formula & space group & method & result \\
\hline
chromium dinitride (CrN2) & P63/mmc & r²SCAN0 & unit cell volume 45.07 Å³; number of atoms in the cell 6; volume per atom 7.511 Å³ \\
NaCaOsSiO6 & P21 & HSE06 & cell volume V 199.6 Å³; number of atoms in the cell 20; volume per atom 9.980 Å³ \\
Sc3NiGa3Si2 & P-62m & r²SCAN & volume of the unit cell (9 atoms) 145.8 Å³ \\
Sn3TiTe8 & R-3m & r²SCAN+D3(BJ) & unit cell volume (hexagonal axes, Z = 3) 1119 Å³ \\